Simulation summary

Compound	Space group	Theory	Result
trigonal Be5 N4 Zn1	P3m1, #156	DFT (r2SCAN)	conventional cell volume (10 atoms) 74.70 Å³
cubic N1 Pt1 Ti3	Pm3̄m, #221	OFR2	conventional cell volume 67.20 Å³; number of formula units Z 1; volume per atom 13.44 Å³
perovskite KCuF3	I4/mcm	MS2	conventional cell volume 270.8 Å³; number of atoms in the cell 20
orthorhombic Al1 Ca1 Ga1 Pd5	Cmcm, #63	DFT (r2SCAN)	conventional cell volume (32 atoms) 506.6 Å³
Sn	Cmcm	PET-OMat-S (machine-learned potential)	conventional cell volume (24 atoms) 959.1 Å³
rhombohedral Ag1 Ga1 Os2 Zn4	R3̄m, #166	DFT-PBE	conventional cell volume (hexagonal axes) 352.1 Å³; number of atoms in the cell 24
CsCl-type cobalt monosilicide	-	PET-OMat-S (machine-learned potential)	conventional cell volume (2 atoms) 21.60 Å³
monoclinic Hg2 Pd3 Pt1 Te6	C2/m, #12	DFT-PBEsol	conventional cell volume (24 atoms) 575.2 Å³; volume per atom 23.97 Å³
C10H6Se2	P-1	HSE06+D3	conventional cell volume (Z = 2) 439.8 Å³
monoclinic Cr3 Mg3 S8 V2	C2, #5	DFT (r2SCAN)	conventional cell volume (32 atoms) 539.5 Å³; volume per atom 16.86 Å³
In2GaAlO6	R3	DFT-PBEsol	conventional cell volume (hexagonal axes, 30 atoms) 318.7 Å³; volume per atom 10.62 Å³
orthorhombic Pd10 Se1 Sn2 Te3	Amm2, #38	rev-vdW-DF2	conventional cell volume (32 atoms) 623.5 Å³; volume per atom 19.49 Å³